Calculated properties

r2SCAN+U run on trigonal NiGeF6 (#163) finished: ratio of bulk modulus to shear modulus = 1.36, speed of longitudinal sound waves = 5.11 km s⁻¹, transverse wave speed cT = 3.11 km s⁻¹, average acoustic velocity = 3.43 km s⁻¹, θD = 458 K, minimum lattice thermal conductivity = 1.3 W/(m K)
r2SCAN+rVV10 run on tetragonal Ba2Ag4BiAs3 (#115) (remark: metallic, and in good metals electrons carry most of the heat) finished: ratio of bulk modulus to shear modulus = 2.82, speed of longitudinal sound waves = 3.50 km s⁻¹, transverse wave speed cT = 1.72 km s⁻¹, average acoustic velocity = 1.93 km s⁻¹, θD = 198 K, minimum lattice thermal conductivity = 0.46 W/(m K)
DFT (r2SCAN) run on triclinic Sr4HfN4 (#2) finished: ratio of bulk modulus to shear modulus = 2.22, speed of longitudinal sound waves = 4.70 km s⁻¹, transverse wave speed cT = 2.49 km s⁻¹, average acoustic velocity = 2.79 km s⁻¹, θD = 308 K, minimum lattice thermal conductivity = 0.74 W/(m K)
DFT (r2SCAN) run on Sr2BiInO6 (P21/c) finished: ratio of bulk modulus to shear modulus = 2.07, speed of longitudinal sound waves = 5.64 km s⁻¹, transverse wave speed cT = 3.05 km s⁻¹, average acoustic velocity = 3.41 km s⁻¹, θD = 419 K, minimum lattice thermal conductivity = 1.1 W/(m K)
DFT (r2SCAN) run on β-barium orthotitanate finished: ratio of bulk modulus to shear modulus = 2.20, speed of longitudinal sound waves = 4.66 km s⁻¹, transverse wave speed cT = 2.48 km s⁻¹, average acoustic velocity = 2.77 km s⁻¹, θD = 316 K, minimum lattice thermal conductivity = 0.79 W/(m K)
DFT (r2SCAN) run on tetragonal V5MoFe2 (#139) (remark: metallic, and in good metals electrons carry most of the heat) finished: ratio of bulk modulus to shear modulus = 1.77, speed of longitudinal sound waves = 5.99 km s⁻¹, transverse wave speed cT = 3.40 km s⁻¹, average acoustic velocity = 3.78 km s⁻¹, θD = 477 K, minimum lattice thermal conductivity = 1.3 W/(m K)
DFT (r2SCAN) run on tetragonal Mg2HfS4 (#91) finished: ratio of bulk modulus to shear modulus = 2.56, speed of longitudinal sound waves = 5.30 km s⁻¹, transverse wave speed cT = 2.68 km s⁻¹, average acoustic velocity = 3.01 km s⁻¹, θD = 322 K, minimum lattice thermal conductivity = 0.77 W/(m K)
DFT (r2SCAN) run on Ti4Nb2C3P3 (C2/c) (remark: metallic, and in good metals electrons carry most of the heat) finished: ratio of bulk modulus to shear modulus = 1.45, speed of longitudinal sound waves = 8.60 km s⁻¹, transverse wave speed cT = 5.16 km s⁻¹, average acoustic velocity = 5.71 km s⁻¹, θD = 724 K, minimum lattice thermal conductivity = 1.9 W/(m K)